Computed values

- BiIn$_2$Te (space group R$\bar{3}$m, No. 166): r²SCAN conventional cell volume (hexagonal axes, Z = 3) 364.4 Å³, volume per atom 30.37 Å³